DFT results

| formula | symmetry | case | theory | remark | result |
|---|---|---|---|---|---|
| BaAuIn6 | P4/mmm | - | DFT (r2SCAN) | - | shear modulus G 20.5 GPa; Young's modulus 53.9 GPa; Poisson's ratio σ 0.32; ρ 7.72 g/cm^3; modulus of hydrostatic compression 48.7 GPa; universal elastic anisotropy (AU) 0.18 |
| CsH2F | Pmmn | - | r2SCAN+rVV10 | - | average electron effective mass 0.82 m_e |
| amorphous Si2N2O | - | interstitial Ca | hybrid DFT (HSE06) | this method failed its lab check in oxides; a learned potential made the glass; the carrier often lies away from the defect | site-to-site standard deviation of the ε(+2/+1) transition level relative to the valence band maximum 0.46 eV; site-to-site standard deviation of the ε(+2/0) transition level relative to the valence band maximum 0.43 eV |
| Y3BiAs | Pnma | - | r2SCAN+rVV10 | - | yttrium 4d occupation number per atom 2.1; occupied Y 4d band centre relative to EF -2.09 eV; bismuth 6s occupation number per atom 1.6; occupied Bi 6s band centre relative to EF -11.40 eV; bismuth 6p occupation number per atom 3.8; occupied Bi 6p band centre relative to EF -2.97 eV |
| ScRuNiSn | F-43m | - | PBEsol+DMFT | - | computed energy band gap 0.00 eV |
| LiF(100) deposited on Cs2S3(010) | - | - | r2SCAN+rVV10 | - | work of separation (WoS) 0.276 J m-2; shortest interfacial contact distance 2.74 Å; interface dipole potential 1.09 eV |
| Au2Am(SO4)4 | C2/m | - | DFT (r2SCAN) | - | electron density-of-states effective mass 13 m_e; effective density of states in the conduction band at 300 K 1.1e+21 cm⁻³; CB1–CB2 separation within the CBM spin channel 0.20 eV; absolute energy difference between the majority- and minority-spin conduction band edges 0.23 eV; hole effective mass mh* 3.9 m_e; hole DOS mass mdh 4.8 m_e |
| In2GeS | I-42d | - | hybrid DFT (HSE06) | - | V/N 27.9 Å^3/atom |
| C8H24As6BiN2RbS12 | R-3 | - | r2SCAN+rVV10 | - | elastic stiffness C11 35.9 GPa; elastic stiffness C12 7.2 GPa; elastic stiffness C13 7.2 GPa; elastic stiffness C33 31.2 GPa; elastic stiffness C44 8.1 GPa; elastic stiffness C14 -1.5 GPa |
| B2PAs | P-4m2 | +4.5% shear deformation between [100] and [001] | PET-MAD-S 1.6 (machine-learned potential) | - | orientation-averaged phonon thermal conductivity at 300 K 342.3 W/m-K; κph(300 K) perpendicular to the c axis 367.9 W/m-K; κL along the c axis at 300 K 291.3 W/m-K; average lattice thermal conductivity of the isotopically pure crystal at 300 K 360.7 W/m-K |
| AgMoAsO6 | P-31c | - | DFT (r2SCAN) | - | average Bader charge of Ag 0.86 e; average Bader charge of Mo 2.82 e; average Bader charge of As 2.86 e; average Bader charge of O -1.09 e |
| Sm2Ga2Te | R-3m | - | hybrid DFT (HSE06) | - | formation energy -1.21 eV per atom |
| La2YCuS5 | Pnma | - | DFT (r2SCAN) | - | K/μ 2.11; vl 5.21 km/s; vt 2.81 km/s; mean sound speed 3.13 km/s; Debye temperature θD 332 K; lower limit of lattice thermal conductivity 0.76 W/m-K |
| NaZr2N3 | P6_3/mmc | He interstitial | DFT (r2SCAN) | - | interstitial helium binding energy -0.82 eV; ΔV on adding one He atom 3.3 Å³; change in the cell's net magnetic moment due to a single helium interstitial 0.00 Bohr magnetons |
| RuCoAl | Cmcm | +1.6% biaxial strain in the (001) plane, other dimensions held | r2SCAN+rVV10 | - | magnetic moment 0.92 Bohr magnetons per atom |
| aluminium nitride (AlN) | - | W replacing Al | hybrid DFT (HSE06) | further charges may be stable | acceptor ionization energy (0/-) 4.63 eV; (0/-) defect level below the bottom of the conduction band 0.97 eV; (-/3-) defect level above the top of the valence band 5.53 eV; (-/3-) defect level below the bottom of the conduction band 0.07 eV |